r²SCAN gives SrLa2Au3 (space group P4/mmm) a distance to the convex hull of 46 meV/atom, a cohesive energy of the solid of 4.15 eV atom⁻¹, a density of states at the Fermi energy of 0.73 per eV per atom, an unenhanced Sommerfeld coefficient γ of 10.38 mJ/(mol K²), a volumetric mass density of 9.69 g/cc and a ΔH_f (incl. SOC) of -0.839 eV atom⁻¹.
a learned potential, harmonic, at constant volume, on a structure that the potential relaxed and DFT didn't predicts that Cd2ZnSe3 (space group Cmc2_1) has a MLIP harmonic C_V(298 K) of 142.8 J/(mol K).
PET-MAD, harmonic, on a structure that the potential relaxed and DFT didn't predicts that ZrSi6 (space group Cmcm) has an ω_upper/ω_lower of the lowest phonon gap (MLIP, 1 if none) of 1, a ZPE (MLIP) of 55.2 meV/atom and a harmonic lattice entropy at 298 K from ML force field phonons of 153.3 J/(mol K).
r²SCAN+rVV10 gives 1T-Ta2CS2 a distance to the convex hull of 14 meV/atom, a cohesive energy of the solid of 7.19 eV atom⁻¹, a density of states at the Fermi energy of 0.26 per eV per atom, an unenhanced Sommerfeld coefficient γ of 3.05 mJ/(mol K²), a volumetric mass density of 9.08 g/cc and a ΔH_f (incl. SOC) of -1.076 eV atom⁻¹.
r²SCAN predicts that Ti2PdZn (space group I4/mmm) has a distance to the convex hull of 50 meV/atom, a cohesive energy of the solid of 4.12 eV atom⁻¹, a density of states at the Fermi energy of 0.79 per eV per atom, an unenhanced Sommerfeld coefficient γ of 7.40 mJ/(mol K²) and a volumetric mass density of 7.20 g/cc.
r²SCAN gives MgZnPdF6 (space group P-31c) a constant-volume heat capacity at 50 K of 30.6 J/(mol K), a constant-volume heat capacity at 100 K of 87.3 J/(mol K), a constant-volume heat capacity at 200 K of 160.2 J/(mol K), a constant-volume heat capacity at 298 K of 190.8 J/(mol K), a constant-volume heat capacity at 600 K of 215.1 J/(mol K) and a constant-volume heat capacity at 1000 K of 221.4 J/(mol K).
PET-OMAD-S (machine-learned potential) gives Al2H5F (space group C2) an isotropically averaged linear thermal expansion coefficient (TEC) at room temperature of 9.449 ppm/K, a mean Gruneisen parameter ⟨γ⟩ (300 K) of 0.394, an isobaric heat capacity at room temperature of 92.40 J/(mol K) and a S at 298.15 K of 75.352 J/(mol K).
r²SCAN gives Sc2Co3Ge5 (space group Cmc21) a distance to the convex hull of 22 meV/atom, a cohesive energy of the solid of 4.59 eV atom⁻¹, a density of states at the Fermi energy of 0.45 per eV per atom, an unenhanced Sommerfeld coefficient γ of 10.6 mJ/(mol K²) and a volumetric mass density of 7.09 g/cc.
PBEsol+DMFT gives VPt4Ge3 (space group I4/mmm) (with the lattice vectors of VRu4Ge3) an electronic specific-heat coefficient γ of 66.488 mJ/(mol K²).
r²SCAN predicts that CaZr4N5 (space group Immm) has a distance to the convex hull of 29 meV/atom, a cohesive energy of the solid of 6.73 eV atom⁻¹, a density of states at the Fermi energy of 0.26 per eV per atom, an unenhanced Sommerfeld coefficient γ of 6.1 mJ/(mol K²) and a volumetric mass density of 6.37 g/cc.
PBEsol+DMFT predicts that Mn3CuFe6Al6 (space group C2) has an electronic specific-heat coefficient γ of 69.57 mJ/(mol K²).
r²SCAN predicts that Y2Pd2In (space group Immm) has a distance to the convex hull of 47 meV/atom, a cohesive energy of the solid of 4.64 eV atom⁻¹, a density of states at the Fermi energy of 0.58 per eV per atom, an unenhanced Sommerfeld coefficient γ of 6.85 mJ/(mol K²) and a volumetric mass density of 7.61 g/cc.